Calculated properties

formula	symmetry	functional	mean Pb-site bond distance (CN = 6) [Å]
rubidium lead tin selenide Rb2PbSn2Se4	C2/m, no. 12	hybrid DFT (HSE06)	3.106